Calculated properties

[r2SCAN] rhombohedral B6 Co12 Y1 (space group R-3m): heat capacity at constant pressure at 300 K = 399 J/(mol K), specific heat at 300 K = 0.464 J/(g K), electrons part of heat capacity = 10 J/(mol K)
[r2SCAN] orthorhombic Mn3C (trimanganese carbide) (space group Pnma): heat capacity at constant pressure at 300 K = 88.4 J/(mol K), specific heat at 300 K = 0.499 J/(g K), electrons part of heat capacity = 1.6 J/(mol K) [experimental value: heat capacity 93.51 J/(mol K) (298 K)]
[r2SCAN] V2B3 (space group Cmcm): heat capacity at constant pressure at 300 K = 80.0 J/(mol K), specific heat at 300 K = 0.596 J/(g K), electrons part of heat capacity = 1.5 J/(mol K) [experimental value: heat capacity 83 J/(mol K) (298 K)]
[r2SCAN] tetragonal As1 Cu3 S4 (space group I-42m): heat capacity at constant pressure at 300 K = 186.4 J/(mol K), specific heat at 300 K = 0.474 J/(g K), electrons part of heat capacity = 0.8 J/(mol K) [experimental value: As1 Cu3 S4 (phase not stated): heat capacity 201 J/(mol K) (298 K)]
[r2SCAN] L12 NbRh3: heat capacity at constant pressure at 300 K = 97.2 J/(mol K), specific heat at 300 K = 0.242 J/(g K), electrons part of heat capacity = 1.6 J/(mol K)
[r2SCAN] L12 NbRu3: heat capacity at constant pressure at 300 K = 100.0 J/(mol K), specific heat at 300 K = 0.253 J/(g K), electrons part of heat capacity = 3.2 J/(mol K)
[r2SCAN] Nb3S4 (space group P63/m): heat capacity at constant pressure at 300 K = 156.1 J/(mol K), specific heat at 300 K = 0.384 J/(g K), electrons part of heat capacity = 2.1 J/(mol K)
[r2SCAN] cubic ordered Zr0.125Ti0.875N (space group Fm-3m): heat capacity at constant pressure at 300 K = 39.0 J/(mol K), specific heat at 300 K = 0.580 J/(g K), electrons part of heat capacity = 0.6 J/(mol K)
[r2SCAN] thiospinel CuIr2S4 (space group Fd-3m): heat capacity at constant pressure at 300 K = 159.6 J/(mol K), specific heat at 300 K = 0.277 J/(g K), electrons part of heat capacity = 2.8 J/(mol K)
[r2SCAN] RhO2 (space group P42/mnm): heat capacity at constant pressure at 300 K = 53.7 J/(mol K), specific heat at 300 K = 0.397 J/(g K), electrons part of heat capacity = 1.2 J/(mol K)
[r2SCAN] orthorhombic Ir2 Si1 (space group Pnma): heat capacity at constant pressure at 300 K = 70.2 J/(mol K), specific heat at 300 K = 0.170 J/(g K), electrons part of heat capacity = 0.9 J/(mol K)
[r2SCAN] SrRu4Sb12 (space group Im-3): heat capacity at constant pressure at 300 K = 420 J/(mol K), specific heat at 300 K = 0.215 J/(g K), electrons part of heat capacity = 7 J/(mol K)